First-principles data

Cd3FeSe4 (space group P-4m2) / r2SCAN / formation energy -0.63 eV/atom
Cs2PoSeS (space group Cc) / r2SCAN, of the electrons alone, at long wavelengths / refractive index 2.525 / birefringence 1.103
CaLu2HfO6 (space group R3) / HSE06 / calculated least direct gap 6.17 eV / density 8.20 g/cm³
Rb2MgSbI (space group P4/nmm) / optB86b-vdW / density 3.76 g/cm³ / energy above competing phases 28 meV/atom
HfWN2 (space group P-6m2) / PBEsol / lowest optical phonon at the zone centre (negative if imaginary) 130.2 cm⁻¹
Sr2HgN (space group P-3m1) / r2SCAN+rVV10 / share of sunlight that a flat surface absorbs 56 % / plasmonic quality −ε1/ε2 at 1550 nm 1.15 / reflectance at 1550 nm 55 % / transmittance of daylight through a film 10 nm thick 43 % / contrast of the reflectance between polarisations at 1550 nm 70 points / ratio of the second-greatest to the greatest of the three principal plasma energies 1
MnCrO2 (space group C2/c) / r2SCAN / largest atomic moment 4.04 μB / magnetisation 0.28 T / lead of parallel spins over the best other order -155 meV per magnetic atom
RbInO2 (space group P63/mmc) / HSE06 / calculated band gap 3.71 eV
Na2(BF4)F (space group I-42m) / HSE06 / calculated least direct gap 7.12 eV
Na2Mg2Br3Cl3 (space group R3) / r2SCAN, an upper bound / depth of the polar well 21.0 meV per atom / barrier to reversing the polarisation 21.0 meV per atom
Li2CeMoN4 (space group I-42m) / r2SCAN / net magnetic moment 0.00 μB/atom
LiAuI4 (space group P21/c) / r2SCAN+D4, averaged at 300 K / mean hole mass 2.01 mₑ
HfSSe (space group P3m1), two-dimensional (2D) nanosheet, 4 monolayers / PBE+D3(BJ) / cleavage energy 0.44 J/m2
TlBiHgTe3 (space group Cmcm) / r2SCAN+rVV10 / formation energy -0.26 eV/atom
NaPb2CoO6 (space group P63/mcm) / r2SCAN / volume 15.1 Å³/atom
SnTa2Se4 (space group R-3m) / r2SCAN+rVV10 / formation energy -0.80 eV/atom